First-principles data

| formula | space group | functional | result |
|---|---|---|---|
| SnSi$_{6}$C | Pm | DFT (r2SCAN) | unit cell volume (Z = 1) 148.7 Å³ |
| BiAu$_{5}$F$_{8}$ | C2/m | WC | unit cell volume (Z = 2) 444.0 Å³ |